rVV10 gives orthorhombic WMo3Se2Te6 in Imm2 a volume of the unit cell of 609.1 Å³ and a number of atoms in the cell of 24. PET-OMat-S (machine-learned potential) gives In3Ga4NAs6 in Cm a cell volume (Z = 2) of 671.2 Å³. EAM (force field) predicts that monoclinic Co2Cu2Ni in C2/m has a cell volume V (Z = 2) of 113.3 Å³. PET-MAD-S 1.6 (machine-learned potential) gives trigonal GaAl2PAs2 in P3m1 a unit-cell volume (6 atoms) of 132.2 Å³. r²SCAN gives tetragonal TlPmMo2O8 in P4/nnc a cell volume of 375.1 Å³ and a number of formula units Z of 2. MACE-MPA-0 (machine-learned potential) predicts that TaVO5 in Pm has a unit cell volume of 92.45 Å³ and a number of atoms in the cell of 7. r2SCAN+rVV10 gives LaRuIrB2 in I-4m2 a unit cell volume of 156.9 Å³ and a number of atoms in the cell of 10. r²SCAN gives orthorhombic MgGeN2 a conventional cell volume of 188.2 Å³, a number of atoms in the cell of 16 and a volume per atom of 11.76 Å³. GGA-PBEsol predicts that orthorhombic LaPrPt10 in Immm has a volume of the conventional unit cell (24 atoms) of 434.5 Å³ and a volume per atom of 18.10 Å³. r2SCAN+SOC predicts that monoclinic InGa2AlN2As2 in Pm has a unit cell volume (8 atoms) of 138.5 Å³ and a volume per atom of 17.32 Å³. SOGGA predicts that orthorhombic TaCoCuAl in Pmm2 has a volume of the unit cell (4 atoms) of 53.31 Å³ and a volume per atom of 13.33 Å³. PET-MAD-S 1.6 (machine-learned potential) predicts that rhombohedral Sr2NF in R-3m has a cell volume (hexagonal axes, 12 atoms) of 228.7 Å³. LDA gives orthorhombic WPt2Ni in Pmmm a cell volume of 55.05 Å³ and a number of formula units Z of 1. r²SCAN predicts that In3AlN4 in Amm2 has a volume of the conventional unit cell of 227.1 Å³ and a number of formula units Z of 2. vdW-DF3-opt1 predicts that AuCd-type MoPt has a conventional cell volume (4 atoms) of 60.21 Å³. r2SCAN+D3(BJ) gives trigonal NbGe2Sb in P3m1 a unit cell volume (12 atoms) of 291.9 Å³. r²SCAN predicts that trigonal Au2BiAlO4 in P-3m1 has a unit-cell volume of 111.8 Å³ and a number of atoms in the cell of 8. PET-MAD-S 1.6+D3(BJ) (machine-learned potential) gives beta-AgAlO2 a unit cell volume of 202.3 Å³ and a number of formula units Z of 4. r²SCAN predicts that triclinic SrHg3Bi in P1 has a volume of the conventional unit cell of 298.1 Å³ and a number of formula units Z of 2. GFN1-xTB (tight binding) predicts that hexagonal ordered Sn0.75Si0.25 in P-6m2 has a volume of the conventional unit cell of 243.2 Å³ and a number of atoms in the cell of 8. r2SCAN+U predicts that monoclinic CoCr3(PO4)4 in Pm has a cell volume V (Z = 1) of 259.0 Å³ and a volume per atom of 10.79 Å³. HSE12s+SOC predicts that monoclinic La4Ga4O4Se3S5 in Pm has a unit cell volume (20 atoms) of 381.9 Å³ and a volume per atom of 19.10 Å³. r2SCANh gives cubic perovskite CaTiO3 a volume of the conventional unit cell of 56.70 Å³ and a number of atoms in the cell of 5. GGA-PBEsol gives Ba3W2O9 in R-3c a conventional cell volume (hexagonal axes, 84 atoms) of 1217 Å³. r2SCAN+rVV10 predicts that Na4PoS in I41/amd has a unit cell volume (24 atoms) of 670.3 Å³ and a volume per atom of 27.93 Å³. r2SCAN+rVV10 gives monoclinic Ag3InCl7 in Cm a unit cell volume (Z = 2) of 556.2 Å³. GGA-PBE predicts that orthorhombic InAlNAs in Pmm2 has a unit cell volume of 75.21 Å³ and a number of atoms in the cell of 4. GFN1-xTB (tight binding) predicts that Ga3Al2P4Sb in R3m has a conventional cell volume (hexagonal axes) of 693.0 Å³, a number of formula units Z of 3 and a volume per atom of 23.10 Å³. r²SCAN predicts that PbZn3S2Se2 in Cmm2 has a unit cell volume of 380.7 Å³ and a number of atoms in the cell of 16. HSE06 predicts that triclinic Ti3GeN4O2 in P1 has a unit cell volume (Z = 1) of 157.5 Å³. r²SCAN gives monoclinic MgTa44B90 in C2/m a cell volume (Z = 2) of 2460 Å³ and a volume per atom of 9.110 Å³. r²SCAN predicts that rhombohedral Zr2ZnAl3 in R-3m has a unit cell volume (hexagonal axes, Z = 3) of 310.8 Å³.